DFT results

Formula & Space group & Case & Method & Remark & Calculated E_gap [eV] & experimental value \\
\hline
Ag₂CuInSe₄ & #121 & - & HSE06 & - & 0.00 & - \\
Hf₄AsPTe₄ & #12 & - & rVV10 & - & 0.00 & - \\
Tl3PaGe2Te6 & C2/m & - & HSE06 & - & 1.16 & - \\
UTiCl₆ & #12 & - & HSE06 & - & 0.96 & - \\
PdAuSn & #216 & - & AM05 & - & 0.00 & - \\
Ga₂SeS & #31 & - & HSE06 & - & 2.47 & - \\
AsSI & #11 & lattice fixed to that of AsSBr & HSE06+D3 & - & 1.79 & - \\
KInCl₃ & #147 & - & r²SCAN+rVV10 & - & 3.34 & - \\
Ga₂AlAsTe₃ & #8 & - & G0W0 with spin-orbit coupling & - & 1.07 & - \\
BP & P42/mnm & - & r²SCANh & - & 1.03 & BP (adamantine, F-43m): band gap 2.0 eV (300 K) \\
BeB₁₂N₂ & #15 & - & r²SCAN+rVV10 & - & 2.67 & - \\
NiS6F2 & C2/m & sheet, 1 layer & rVV10 & not the ground state & 0.57 & - \\
MgZr₅N₆ & #12 & - & HSE06 & - & 0.00 & - \\
pyrochlore Sc₂Si₂O₇ & #227 & - & HSE06 & - & 5.68 & - \\
Ag₂NiCr₃Se₈ & #166 & - & HSE06 & - & 0.00 & - \\
K2NaAgSe2 & Ibam & - & HSE06 & - & 2.18 & - \\